We ran DFT-r2SCAN on alpha-cristobalite SiO2 and found that its unit cell volume (12 atoms) is 172.1 Å³.
When ordered Ge0.375Si0.625 (Amm2, no. 38) is calculated with DFT-PBEsol, the unit cell volume (16 atoms) is 335.3 Å³ and the volume per atom is 20.96 Å³.
When Cu7In (Fm-3m) is calculated with DFT-HSE06, the conventional cell volume (Z = 4) is 422.9 Å³ and the volume per atom is 13.22 Å³.
When Tl5Sb4Bi (I-4m2, no. 119) is calculated with PET-OMAD-S (machine-learned potential), the cell volume V (20 atoms) is 746.2 Å³ and the volume per atom is 37.31 Å³.
We ran DFT-PBE on ordered PbGe0.5Sn0.5 (P3m1, no. 156) and found that its cell volume V (8 atoms) is 292.7 Å³.
When Ni5Zn2GeB2 (P4/mbm) is calculated with DFT-r2SCAN, the conventional cell volume is 209.0 Å³, the number of atoms in the cell is 20 and the volume per atom is 10.45 Å³.
We ran DFT-PBEsol on Ag2Mn2TiSe6 (P-31m, no. 162) and found that its unit cell volume is 221.0 Å³ and its number of atoms in the cell is 11.
We ran DFT-PBEsol on Pt3Zn3Sn2 (P-6m2, no. 187) and found that its conventional cell volume (8 atoms) is 132.2 Å³.
When YGaAl2N4 (Pmm2, no. 25) is calculated with DFT-PBEsol, the unit cell volume (Z = 1) is 98.20 Å³.
We ran DFT-PBE on Pd3AuGa4 (R3, no. 146) and found that its volume of the unit cell (hexagonal axes, Z = 3) is 378.5 Å³.
When GeBPO5 (P1, no. 1) is calculated with r2SCAN+rVV10, the unit cell volume is 904.0 Å³ and the number of formula units Z is 10.
When ZrAg (Pm-3m, no. 221) is calculated with DFT (LDA), the unit cell volume (Z = 1) is 37.99 Å³.